{"compound": "antiperovskite CNi₃Zn", "method": "r2SCAN meta-GGA", "density [g/cc]": 8.10, "cohesive energy [eV atom⁻¹]": 4.66, "electronic DOS g(E_F) [per eV per atom]": 0.89}
{"compound": "Br₄Cl₂Li₂Zr", "space_group": "C2/c", "method": "r2SCAN meta-GGA", "density [g/cc]": 3.39, "energy relative to the most stable decomposition products [meV atom⁻¹]": 3, "cohesive energy [eV atom⁻¹]": 3.69}
{"compound": "strontium molybdenum oxide SrMo₂O₇", "space_group": "C2/c", "method": "r2SCAN meta-GGA", "density [g/cc]": 3.71, "cohesive energy [eV atom⁻¹]": 5.72}
{"compound": "α-WB", "space_group": "I41/amd", "method": "r2SCAN meta-GGA", "density [g/cc]": 15.63, "energy relative to the most stable decomposition products [meV atom⁻¹]": -62, "cohesive energy [eV atom⁻¹]": 7.46, "electronic DOS g(E_F) [per eV per atom]": 0.28, "experiment": "density = 15.2 g/cm³ (298 K), cohesive energy = 7.73 eV per atom (tetragonal, atomization energy from thermochemical data at 298 K)"}
{"compound": "manganese fluoride MnF₂", "space_group": "P3̄1m", "method": "r²SCAN+U", "density [g/cc]": 3.99, "energy relative to the most stable decomposition products [meV atom⁻¹]": 31, "experiment": "MnF2 (P42/mnm): density = 3.98 g/cm³ (given as specific gravity)"}
{"compound": "Y-V-Sn compound YV₆Sn₄", "space_group": "R3̄m", "system": "spin-unpolarized", "method": "r2SCAN meta-GGA", "density [g/cc]": 7.42, "cohesive energy [eV atom⁻¹]": 4.35, "electronic DOS g(E_F) [per eV per atom]": 0.625}
{"compound": "LiO₆Sr", "space_group": "Pm3̄", "method": "DFT (PBE)", "density [g/cc]": 3.39, "energy relative to the most stable decomposition products [meV atom⁻¹]": 121, "cohesive energy [eV atom⁻¹]": 3.68, "electronic DOS g(E_F) [per eV per atom]": 0.69}
{"compound": "indium chloride InCl", "space_group": "Cm", "method": "r2SCAN meta-GGA", "density [g/cc]": 4.11, "cohesive energy [eV atom⁻¹]": 2.79, "experiment": "InCl (P213): density = 4.19 g/cm³ (yellow form), cohesive energy = 2.95 eV per atom"}
{"compound": "V-Co-Rh compound VCoRh", "space_group": "I4mm", "method": "r2SCAN meta-GGA", "density [g/cc]": 9.24, "cohesive energy [eV atom⁻¹]": 5.15, "electronic DOS g(E_F) [per eV per atom]": 0.746}
{"compound": "lithium iron oxide LiFe₃O₅", "space_group": "P2₁", "method": "r2SCAN meta-GGA", "density [g/cc]": 3.64, "cohesive energy [eV atom⁻¹]": 5.03}
{"compound": "SbTeTm", "space_group": "P4/nmm", "method": "DFT (PBE)", "density [g/cc]": 8.37, "energy relative to the most stable decomposition products [meV atom⁻¹]": -24, "electronic DOS g(E_F) [per eV per atom]": 0.25}
{"compound": "Zr-Sn compound Zr₇Sn", "space_group": "I4/mmm", "method": "DFT-LDA", "density [g/cc]": 7.35, "electronic DOS g(E_F) [per eV per atom]": 1.43}
{"compound": "Sr-Y-Bi compound SrY₃Bi₄", "space_group": "Pm3̄m", "method": "r2SCAN meta-GGA", "density [g/cc]": 7.46, "energy relative to the most stable decomposition products [meV atom⁻¹]": 88, "cohesive energy [eV atom⁻¹]": 3.93, "electronic DOS g(E_F) [per eV per atom]": 0.33}
{"compound": "rock-salt MgO", "system": "(001)-plane biaxial strain: -1.5%", "method": "DFT (PBEsol)", "density [g/cc]": 3.645, "avg. NN distance r_NN [angstrom]": 2.077, "shortest O–neighbor distance in the first coordination shell [angstrom]": 2.077, "maximum first-shell bond length around oxygen [angstrom]": 2.129, "strain perpendicular to the (001) plane [%]": 0.983, "experiment": "unstrained MgO (Fm-3m): density = 3.58 g/cm³ (Irtran 5)"}
{"compound": "Fe2VSi", "space_group": "Fm-3m", "system": "no spin", "method": "DFT (PBE)", "density [g/cc]": 7.16, "cohesive energy [eV atom⁻¹]": 5.41, "electronic DOS g(E_F) [per eV per atom]": 1.66}
{"compound": "ZrBr", "space_group": "P-6m2", "method": "r²SCAN+rVV10", "density [g/cc]": 5.78, "energy relative to the most stable decomposition products [meV atom⁻¹]": 61, "cohesive energy [eV atom⁻¹]": 4.85, "electronic DOS g(E_F) [per eV per atom]": 0.26}
{"compound": "Ca-Pb compound Ca₂Pb", "space_group": "Pnma", "method": "r²SCAN+rVV10", "density [g/cc]": 4.97, "cohesive energy [eV atom⁻¹]": 3.22}
{"compound": "CaPt4Be4", "space_group": "P42/n", "method": "r2SCAN meta-GGA", "density [g/cc]": 10.95, "cohesive energy [eV atom⁻¹]": 5.18, "electronic DOS g(E_F) [per eV per atom]": 0.33}
{"compound": "samarium bismuth oxide Sm₂Bi₄O₉", "space_group": "P2", "method": "r2SCAN meta-GGA", "density [g/cc]": 8.84, "energy relative to the most stable decomposition products [meV atom⁻¹]": 26}
{"compound": "gallium chromium oxide GaCrO₃", "space_group": "R3c", "method": "r²SCAN+U+rVV10", "density [g/cc]": 5.83, "energy relative to the most stable decomposition products [meV atom⁻¹]": 12}
{"compound": "iron platinum oxide FePtO₄", "space_group": "P2₁/m", "method": "r2SCAN meta-GGA", "density [g/cc]": 8.32, "cohesive energy [eV atom⁻¹]": 4.57}
{"compound": "cesium lanthanum bromide CsLa₂Br₅", "space_group": "I4/mcm", "method": "r2SCAN meta-GGA", "density [g/cc]": 4.86, "energy relative to the most stable decomposition products [meV atom⁻¹]": 38, "cohesive energy [eV atom⁻¹]": 3.95}
{"compound": "molybdenum boride MoB₂", "space_group": "P6₃/mmc", "method": "r2SCAN meta-GGA", "density [g/cc]": 6.81, "energy relative to the most stable decomposition products [meV atom⁻¹]": 104, "electronic DOS g(E_F) [per eV per atom]": 0.17, "experiment": "MoB2 (AlB2 type, P6/mmm): density = 7.78 g/cm³ (X-ray density)"}
{"compound": "iron nickel nitride Fe₇NiN₂", "space_group": "Fm3̄m", "method": "r2SCAN meta-GGA", "density [g/cc]": 7.36, "energy relative to the most stable decomposition products [meV atom⁻¹]": 27, "cohesive energy [eV atom⁻¹]": 4.75, "electronic DOS g(E_F) [per eV per atom]": 0.38}